## AgAlSeS [Cc], (010) surface, ending in S over Al
r2SCAN results
directionally averaged tensile surface stress: 0.6 N/m

## P2 Th1 (001) surface [Pnma], ThP termination above P
r2SCAN results
directionally averaged tensile surface stress: -2.9 N/m

## Bi2Ir2O7 [Fd-3m], (100) surface, ending in half a plane of Bi2Ir2 over O
r2SCAN results
directionally averaged tensile surface stress: -0.9 N/m

## NbS₃-HP (101) surface, S termination above a half layer of S and NbS
r2SCAN+rVV10 results
directionally averaged tensile surface stress: 0.4 N/m

## YRhGa [Pnma], (001) surface, ending in Y over Rh
r2SCAN results
directionally averaged tensile surface stress: 1.4 N/m

## La6 S3 Se2 Si1 (001) surface [C2/m], a half layer of S termination above La and Se
r2SCAN+rVV10 results
directionally averaged tensile surface stress: 0.3 N/m

## Ca1 Sb2 (102̄) surface [P2₁/m], Sb termination above Sb and Ca
r2SCAN+rVV10 results
directionally averaged tensile surface stress: 0.7 N/m

## Al12 Fe7 (101̄) surface [P1̄], Al termination above Al, FeAl₂, Al, Fe₅Al₂, Al, FeAl₂, Al, Al, Al and FeAl₃
r2SCAN results
directionally averaged tensile surface stress: 0.3 N/m